Computed values

r²SCAN run on Na3Pd4P (P4/mmm) finished: unit cell volume = 184.0 Å³, number of formula units Z = 1, volume per atom = 23.00 Å³
r²SCAN run on MnAl3 (I4/mmm, tetragonal) finished: unit cell volume = 115.0 Å³, number of formula units Z = 2
r2SCANh run on SrAl2Te4 (I422, tetragonal) finished: unit cell volume (Z = 2) = 472.4 Å³
r²SCAN run on NbGe (Pnma, orthorhombic) finished: unit cell volume (Z = 4) = 133.5 Å³, volume per atom = 16.69 Å³
PBE run on HfGeSiN4 (I212121, orthorhombic) finished: unit cell volume (Z = 4) = 321.2 Å³
PBE run on IrCu2Al (Cmmm, orthorhombic) finished: unit cell volume (8 atoms) = 106.8 Å³
r²SCAN run on CsCuHF5 (Ama2, orthorhombic) finished: unit cell volume = 517.4 Å³, number of atoms in the cell = 32
r²SCAN run on NaDyTi2O6 (Pmc21, orthorhombic) finished: unit cell volume (20 atoms) = 220.4 Å³, volume per atom = 11.02 Å³
EAM (force field) run on Mg2NiAl (P63/mmc, hexagonal) finished: unit cell volume (Z = 2) = 152.3 Å³
r²SCAN run on Tl2Mn(SeO3)2 (R-3m, rhombohedral) finished: unit cell volume (hexagonal axes) = 539.2 Å³, number of formula units Z = 3
PBEsol run on ordered Ga0.875In0.125P (P3m1, trigonal) finished: unit cell volume (16 atoms) = 331.2 Å³
PBEsol run on Sc4GaN5 (R-3m) finished: unit cell volume (hexagonal axes) = 323.6 Å³, number of formula units Z = 3
r²SCAN run on ordered In0.5Ga0.5P0.25Sb0.75 (P3m1, trigonal) finished: unit cell volume (8 atoms) = 236.7 Å³, volume per atom = 29.59 Å³
rev-vdW-DF2 run on InAsTe3 (R3m, rhombohedral) finished: unit cell volume (hexagonal axes, 15 atoms) = 442.0 Å³
r²SCAN run on Dy2MgS4 (I-42d) finished: unit cell volume = 571.5 Å³, number of atoms in the cell = 28
r2SCAN+rVV10 run on Cs2CdSnTe4 (I-42m) finished: unit cell volume = 621.1 Å³, number of atoms in the cell = 16